Simulation summary

MgLi2F4 in Cmmm by DFT-r2SCAN => density 2.68 g/cm³, energy above competing phases 77 meV/atom, cohesive energy 4.58 eV/atom
ABW-type FeCsSiO4 by r²SCANh => band gap by r2SCANh 4.10 eV, excess of the least direct gap over the band gap by r2SCANh 0.02 eV
cesium bromate in R3m by DFT-PBE => density 3.89 g/cm³, energy above competing phases 84 meV/atom, cohesive energy 2.93 eV/atom
Al2W in Fm-3m by DFT-HSE06 => volume 19.0 Å³ per atom
InSr2N in Cmcm by DFT-r2SCAN => density 4.83 g/cm³, energy above competing phases 18 meV/atom, cohesive energy 3.34 eV/atom, states at Fermi level 0.36 per eV per atom
InSc2N3 in P-3m1, (10-10) face, 8.4 Å film by DFT-PBEsol => surface energy 2.92 J/m²
ZrTaB2 in P4/mmm by DFT-PBEsol => density of states within about 0.2 eV of the Fermi level 0.315 states/eV per atom, mean Fermi velocity 7.700 10⁵ m/s, shear modulus (Hill average) 132.3 GPa, Young's modulus (Hill average) 329.4 GPa, elastic constant C11 376.4 GPa, elastic constant C12 189.4 GPa
EuP2O3N2 in C2 by DFT-r2SCAN => formation energy -1.95 eV per atom
B2 RuSc, +1% biaxial strain in the (001) plane, other dimensions held by DFT-PBEsol => resistivity times mean free path, ρλ (in the basal plane) 6.456 10⁻¹⁶ Ω m², resistivity times mean free path, ρλ (along c) 6.317 10⁻¹⁶ Ω m², energy relative to the unstrained cell 3.515 meV/atom, mean in-plane stress, positive in tension 3.462 GPa
Ti4N4SO in Cm, +4.5% shear strain between [100] and [010] by DFT-PBE => energy relative to the unstrained cell 2.232 meV/atom, shear stress 0.927 GPa
Tl3CS3Cl in R3m by DFT-HSE06 => calculated least direct gap 1.47 eV
Al2CF2 in P-3m1 by r²SCAN+D4 => density 3.33 g/cm³
Rb4AsTe4 in P3 by r²SCAN+rVV10 => density 4.15 g/cm³, cohesive energy 2.68 eV/atom
KLi2GdAs2 in P-3m1 by DFT-r2SCAN => bulk modulus 35 GPa
TiGa2 in P6/mmm by DFT-PBE => density of states within about 0.2 eV of the Fermi level 0.856 states/eV per atom, mean Fermi velocity 2.768 10⁵ m/s, largest spin moment on one atom 0.393 μB
InSeCl in R3m by derived from a calculation of effective masses (r²SCAN on HSE06+D3's structure, without spin-orbit coupling) => mean electron mass within the layers in r2SCAN 0.44 mₑ